Simulation summary

formula & symmetry & functional & result \\
\hline
tetragonal BiPd2O4 & P4_2/mmc, tetragonal & PBE & density 8.09 g/cm³; energy above the convex hull of competing phases 111 meV/atom; energy of cohesion 3.85 eV/atom; total DOS at the Fermi energy 0.45 per eV per atom \\
MnCu & Pnma & r2SCAN & density 7.62 g/cm³; energy of cohesion 3.62 eV/atom; total DOS at the Fermi energy 0.38 per eV per atom \\
tetragonal CoFeCrS4 & P4_122, tetragonal & r2SCAN & density 4.05 g/cm³; energy above the convex hull of competing phases 42 meV/atom; energy of cohesion 4.23 eV/atom; total DOS at the Fermi energy 0.24 per eV per atom \\
orthorhombic KAgO2 & Cmcm, orthorhombic & LDA & density 4.33 g/cm³ \\